Simulation summary

r2SCAN gives Ti5CoNi4 (P4/mmm) a total spin moment of 1.11 μB per formula unit.

LDA predicts that VWS3Se (P3m1, trigonal) (remark: another spin order may be lower) has a net moment per formula unit of 0.56 μB.

r2SCAN gives SiSe2O6 (P-3, trigonal) a total magnetic moment per formula unit of 0.00 Bohr magnetons.

r2SCAN gives AlCuMgLi (Cm, monoclinic) a net moment per formula unit of 0.00 μB.

r2SCAN gives Cr2Ti2Bi2O11 (C2/m, monoclinic) (remark: another spin order may be lower) a total spin moment per formula unit of 3.99 μB.

r2SCAN+rVV10 predicts that CaSrCs2Br6 (Fm-3m, cubic) has a total spin moment per formula unit of 0.00 μB.

r2SCAN+rVV10 predicts that calcium orthostannate (Ca2SnO4) (Pbam, orthorhombic) has a total spin moment of 0.00 μB per formula unit.

r2SCAN+U predicts that WVMg2O6 (P1, triclinic) has a net magnetic moment of 3.0 μB/formula unit.